* Bi2Te3 (bismuth(III) telluride) (R-3m), nanosheet, 2-layer: SevenNet-0+D3(BJ) (machine-learned potential) energy of cleavage 0.42 J/m^2
* BiSb5Te9 (Cm), nanosheet, 2-layer: PBE+D3(BJ) energy of cleavage 0.45 J/m^2
* rucklidgeite (PbBi2Te4) (R-3m), sheet, 1 layer: LDA energy of cleavage 0.30 J/m^2
* SiP (silicon monophosphide) (C2/m), nanosheet, 1L: rVV10 energy of cleavage 0.36 J/m^2
* 2H-niobium disulphide (P63/mmc), nanosheet, 4-layer: r2SCAN+D3(BJ) energy of cleavage 0.46 J/m^2
* SnSSe (P21/m), sheet, 2 layers: PET-OMAD-S+D3(BJ) (machine-learned potential) energy of cleavage 0.56 J/m^2
* GaTe (gallium(II) telluride) (R3m), nanosheet, 3-layer: LDA (remark: doubtful: it includes the strain energy of another functional's geometry) energy of cleavage 0.19 J/m^2
* ZrSnS4 (P2/m), nanosheet, 2-layer: SevenNet-0+D3(BJ) (machine-learned potential) energy of cleavage 0.35 J/m^2
* 4H-SnS2 (P63mc), sheet, 1 layer: PBE+D3(BJ) energy of cleavage 0.32 J/m^2
* ScInSe3 (P3m1), nanosheet, 1L: PBE+D3(BJ) energy of cleavage 0.44 J/m^2
* NbWSe4 (Pmmn), sheet, 1 layer: PBE+D3(BJ) energy of cleavage 0.60 J/m^2
* InGaSSe (Cm), nanosheet, 2-layer: PET-OMAD-S+D3(BJ) (machine-learned potential) energy of cleavage 0.49 J/m^2
* WMoSSe3 (Pmn21), nanosheet, 2-layer: PBE+D3(BJ) energy of cleavage 0.59 J/m^2
* MoSeTe (R3m), sheet, 3 layers: SevenNet-0+D3(BJ) (machine-learned potential) energy of cleavage 0.58 J/m^2
* As (Cmce), sheet, 3 layers: PBE+D3(BJ) energy of cleavage 0.68 J/m^2
* NbSSe (P3m1), nanosheet, 3-layer: PBE+D3(BJ) energy of cleavage 0.66 J/m^2